DFT results

formula	functional	remark	κph at 300 K [W/m-K]
Co68B26Ta6 metallic glass	r2SCAN	a learned potential made the glass; this method failed its lab check	0.76